| crystal | space group | case | theory | remark | result |
|---|---|---|---|---|---|
| Sc2SbS | R-3m | - | HSE12s | - | density of states within about 0.4 eV of the Fermi level 0.356 states/eV per atom |
| zinc aluminum gallium selenide (ZnAlGaSe4) | Imma | - | DFT (r2SCAN) | - | hole mass (harmonic mean over directions) 0.554 m_e; shear modulus (Hill average) 35.18 GPa; Young's modulus (Hill average) 91.28 GPa; highest zone-centre vibration of the computed cell 350.2 cm⁻¹; energy of mixing from ZnGa2Se4 and ZnAl2Se4 in the Fd-3m structure 0.863 meV/atom; Poisson's ratio (Hill average) 0.297 |
| thallium palladium fluoride (Tl2PdF4) | I4/mmm | - | DFT (r2SCAN) | - | energy above hull 26 meV/atom; cohesive energy 3.40 eV/atom; density 7.77 g/cm³; formation energy with spin-orbit coupling -1.664 eV/atom |
| titanium dioxide-II | - | mobile electrons | HSE06 with spin–orbit coupling | - | Seebeck coefficient at 300 K (doping 1e+18 per cm³) -757 μV/K; Seebeck coefficient at 300 K (doping 1e+19 per cm³) -559 μV/K; Seebeck coefficient at 300 K (doping 1e+20 per cm³) -364 μV/K; Seebeck coefficient at 300 K (doping 1e+21 per cm³) -186 μV/K |
| Y-Mg-Pd-In compound YMgPd4In2 | R-3m | - | DFT (r2SCAN) | - | field gradient Vzz (In) 2.95 ×10²¹ V/m²; field gradient's asymmetry (In) 0.00; quadrupole coupling size (In) 55.0 MHz; highest NQR line (In) 9.17 MHz |
| C10H12BrNO3 | P21 | - | r2SCAN+rVV10 | - | volume 9.5 Å³/atom |
| Re2SSe3 | P-1 | sheet, 3 layers | HSE06+D3 | - | cleavage energy 0.34 J/m2 |
| zinc iron fluoride (ZnFeF5) | P21/c | - | r2SCAN+U | - | volume 12.5 Å³/atom |
| HfNI/MoTeSe van der Waals heterostructure | - | - | r2SCAN+rVV10 with HSE06 band edges | - | electron barrier from the lower sheet into the upper 0.271 eV |
| Sr3BiMnO6 | P21/c | - | r2SCAN+U | - | distance to the next valence band of its spin 0.00 eV |
| Hf-Ga compound HfGa12 | Fm-3m | - | AM05 | - | calculated band gap 0.00 eV |
| calcium zinc bismuth nitride (Ca2ZnBiN) | P4/mmm | absolute temperature 300 K | DFT (r2SCAN) | - | cubic forces at classical thermal displacements percent of harmonic 20; four phonon percent of heat carrying phonons scattering 16; tunnelling percent of conductivity 3 |
| Bi2InSe4Cl | C2/m | - | DFT-PBEsol | - | hole mass (harmonic mean over directions) 0.388 m_e; shear modulus (Hill average) 21.30 GPa; Young's modulus (Hill average) 54.68 GPa; Poisson's ratio (Hill average) 0.283; longitudinal speed of sound in a polycrystal 3.128 km/s; transverse speed of sound in a polycrystal 1.720 km/s |
| ZnTi2O2(PO4)2 | Fdd2 | - | DFT (r2SCAN) | - | distance to the next valence band 0.00 eV |
| NaBaBi | P-62m | electrons | r2SCAN with spin–orbit coupling | The undoped crystal's own electrons and holes change the coefficient by 10 μV/K or more up to 10¹⁸ per cm³ at 900 K, and the second set's often at heavier doping and lower temperature too. Those values hang on the gap, and on giving electrons and holes the same relaxation time. r2SCAN usually makes a gap too narrow. HSE06 gives these bands a gap of 0.47 eV | Seebeck coefficient at 600 K (doping 1e+18 per cm³) -362 μV/K; Seebeck coefficient at 600 K (doping 1e+19 per cm³) -207 μV/K; Seebeck coefficient at 600 K (doping 1e+20 per cm³) -123 μV/K |
| CaAg3Zn2V2O12 | Pn-3 | - | DFT (r2SCAN) | the magnetic order is undecided | largest atomic moment 0.13 μB; magnetisation 0.05 T; size of the spin polarisation at Fermi level 93 % |
| Pd6ZnAl | Cmmm | - | DFT (r2SCAN) | - | formation energy -0.48 eV/atom |
| La3SbO4Cl4 | Pmm2 | at 300 K | DFT (r2SCAN) | - | median speed (heat carriers along the best direction) 2.0 km/s; median lifetime (heat carriers along the best direction) 3.4 ps |
| BeGeAsP | I212121 | - | DFT (r2SCAN) | - | quadrupole coupling size (Ge) 3.36 MHz; highest NQR line (Ge) 0.559 MHz; field gradient Vzz (As) -21.4 ×10²¹ V/m²; field gradient's asymmetry (As) 0.62; quadrupole coupling size (As) 161 MHz; highest NQR line (As) 85.6 MHz |
| C28H46Mn | P-1 | - | hybrid DFT (HSE06) | - | calculated band gap 3.30 eV |
| SrLa4ON4 | I4/mmm | - | DFT (r2SCAN) | - | volume 18.4 Å³/atom |
| Al4Sb2O9 | Pbam | - | DFT (r2SCAN) | - | mean Bader charge (Al) 2.58 e; mean Bader charge (Sb) 1.99 e; mean Bader charge (O) -1.59 e |
| Ti-Rh-Au-Zn compound TiRhAuZn | P4mm | - | DFT (r2SCAN) | - | mean Bader charge (Ti) 1.47 e; mean Bader charge (Rh) -1.04 e; mean Bader charge (Au) -0.88 e; mean Bader charge (Zn) 0.44 e |
| Ca-Ni-Sn compound Ca2Ni3Sn2 | Pmma | - | DFT (r2SCAN) | - | unscreened plasma energy of free electrons 2.93 eV; least unscreened plasma energy over polarisations 1.33 eV; lowest plasmon 12.86 eV; plasmonic quality −ε1/ε2 at 633 nm 0.23; sunlight absorbed by an opaque piece 43 %; daylight through a 10 nm film 33 % |